tetragonal Cu$_{2}$PdCl$_{4}$ [#87]; r2SCAN shifted to the HSE06 gap; ordinary refractive index at 589 nm 3.94; index of refraction along c at a wavelength of 589 nm 3.29
trigonal H$_{2}$Si$_{2}$O$_{3}$ [#150]; G0W0@r2SCAN; computed difference between the direct and fundamental G0W0 band gaps without excitonic effects 0.34 eV
Cs2ZnCoO4 [Fddd]; r2SCAN+U; site-averaged Co spin moment (incl. induced contributions) 5 μB
orthorhombic TiPdSi [#62], p-type conduction; r2SCAN + SOC (remark: The undoped crystal's own electrons and holes change the coefficient by 10 μV/K or more up to 10²¹ per cm³ at 300 K, up to 10²¹ at 600 K and up to 10²¹ at 900 K, and the second set's often at heavier doping and lower temperature too. Those values hang on the overlap, and on giving electrons and holes the same relaxation time. HSE06 gives these bands no gap); Seebeck coefficient S at T = 600 K and doping concentration 1e+18 cm⁻³ 23 uV/K; Seebeck coefficient S at T = 600 K and doping concentration 1e+19 cm⁻³ 24 uV/K; Seebeck coefficient S at T = 600 K and doping concentration 1e+20 cm⁻³ 32 uV/K; Seebeck coefficient S at T = 600 K and doping concentration 1e+21 cm⁻³ 65 uV/K
hexagonal Hg$_{2}$Tl$_{6}$Sb [#189]; DFT-r2SCAN; ε″ (interband, 0.5 eV) 45; ε″ (interband, 0.75 eV) 47; ε″ (interband, 1 eV) 49; ε″ (interband, 1.25 eV) 44; ε″ (interband, 1.5 eV) 31; ε″ (interband, 2 eV) 33
hexagonal La$_{2}$Ni$_{3}$Ga [#194]; DFT-r2SCAN; unscreened free-electron (Drude) plasma energy 3.38 eV; smallest principal value of unscreened ħω_p 2.78 eV; lowest plasmon frequency 11.80 eV; quasi-static Q$_{LSPR}$ (−ε$_{1}$/ε$_{2}$) at 633 nm 0.25; solar-weighted absorptance of an optically thick sample 38 %; visible light transmittance of a 10 nm film 23 %
RbNa(O2)2 [P-1]; DFT-r2SCAN; zz component of the Rb electric-field-gradient tensor in its principal axis system 3.75 ×10²¹ V/m²; η$_{Q}$(Rb) 0.34; unsigned quadrupole coupling constant (QCC) of Rb 12.1 MHz; maximum rubidium nuclear quadrupole resonance (NQR) frequency 6.17 MHz; zz component of the Na electric-field-gradient tensor in its principal axis system 0.59 ×10²¹ V/m²; η$_{Q}$(Na) 0.82
cubic Zn$_{8}$TeSe$_{7}$ [#216], Te–Zn exchange defect, charge: 0; DFT-r2SCAN; energy cost of swapping two nearby atoms 5.95 eV